Calculated properties

[r2SCAN+rVV10 with HSE06 band edges] F-43m AlSb(111)B on Pnma SrCaSi(100), fit 2: valence band offset of AlSb with respect to SrCaSi = -0.414 eV, conduction band offset of AlSb with respect to SrCaSi = 0.299 eV